Crystal & Symmetry & Method & Result \\
\hline
KMoF$_4$ & C2/c & r2SCAN & cell volume V 386.9 Å³; number of formula units Z 4 \\
NaLiCuOF$_2$ & P$\bar{1}$ & r2SCAN & unit cell volume 731.5 Å³; number of atoms in the cell 72 \\
Mg$_2$Zn$_4$Se$_3$S$_2$Te & P1 & HSE06 & unit cell volume 287.4 Å³; number of atoms in the cell 12; volume per atom 23.95 Å³ \\
SiTe2 & Ibam & rev-vdW-DF2 & unit cell volume (12 atoms) 411.5 Å³; volume per atom 34.29 Å³ \\
Ra$_3$SrCa$_2$Mo$_2$O$_{12}$ & P$\bar{4}$m2 & r2SCAN & cell volume V 299.6 Å³; number of atoms in the cell 20; volume per atom 14.98 Å³ \\
Dy$_3$ThV$_4$O$_{12}$ & P2$_1$/m & r2SCAN & unit-cell volume 460.0 Å³; number of atoms in the cell 40 \\
Sn2P2S6 & R-3 & vdW-DF-cx & volume of the conventional unit cell (hexagonal axes) 711.0 Å³; number of atoms in the cell 30; volume per atom 23.70 Å³ \\
Hg$_2$Ga$_2$O$_5$ & R3m & r2SCAN & unit cell volume (hexagonal axes, Z = 3) 346.1 Å³ \\